Crystal  Space group  System  Functional  Computed smallest direct gap [eV]
Ge2S5  C2/m, No. 12  -  r2SCAN0  2.957
HgCuNaSiS4  I-4, No. 82  on the lattice of CuAgHgSiS4  DFT-LDA  0.932
CdHgZn4Te6 (cadmium mercury zinc telluride)  P3m1, No. 156  -  HSE  1.224
Rb2PdF2I2  Pmm2  -  evGW@r2SCAN  4.061